Calculated properties

Crystal & Space group & System & Theory & Remark & Result \\
\hline
Y₆CoTe₅ & C2/m & - & r2SCAN+rVV10 & - & calculated E_gap with SO coupling 0.00 eV \\
Na2Tl3OsO6 & C2/m & - & DFT-r2SCAN & - & abs(m_spin) on Os (SOC) 0.43 Bohr magnetons; net spin magnetisation including spin-orbit coupling 0.93 μB per formula unit \\
wurtzite CdO & P63mc & +3% biaxial strain in the (10-10) plane & r2SCAN+D4 & - & strain energy per atom 4.975 meV per atom; avg. in-plane stress (+ = tension) 1.767 GPa \\
TaNb₁₄Ru & P4/mmm & - & DFT-r2SCAN & - & avg. Bader charge (Ta) -0.18 e; avg. Bader charge (Nb) 0.12 e; avg. Bader charge (Ru) -1.45 e \\
Sr2Pt4GaSn3 & P-4m2 & - & DFT-r2SCAN & - & calculated E_gap with SO coupling 0.00 eV \\
tetragonal Nb₃Si₂(110) on top of tetragonal Pb₂ZrTiO₆(100) [perovskite (110)] & - & - & r2SCAN+rVV10 with HSE06 band edges & this method failed a lab check: a barrier's change between two metals on one substrate & φBp 2.89 eV \\
IrPTe & Pbca & - & DFT-r2SCAN & - & magnetization M 0.0 Bohr magnetons per atom \\
stannite CuZn₂InSe₄ & - & - & DFT-r2SCAN & signs depend on the cell's orientation & ionic contribution to the Pockels coefficient r63 -0.92 pm/V; ionic contribution to the Pockels coefficient r41 -0.32 pm/V \\